{"compound": "NbAu4", "system": "slab model of the (0001) surface, roughly 12 Å in thickness, corresponding to a {111} face of the cubic parent", "method": "HSEsol", "WF [eV]": 5.0}
{"compound": "HfSi2(010) (Cmcm) grown on Ag(100) (Fm-3m), lattice match 3", "method": "r²SCAN+rVV10", "shortest film–substrate distance [Å]": 2.49}
{"compound": "dimanganese silicate", "space_group": "Pnma, no. 62", "method": "HSEsol", "computed bandgap energy [eV]": 3.7}
{"compound": "C2H10N2O6P2Zn2", "space_group": "P21/c", "system": "S on O's site, site 4e at 0.01 0.67 0.5", "method": "r²SCAN+rVV10 with HSE06 band edges", "unpaired electron number in the q = +1 state": 1, "unpaired electron number in the q = 0 state": 0.00, "unpaired electron number in the q = -2 state": 0.00}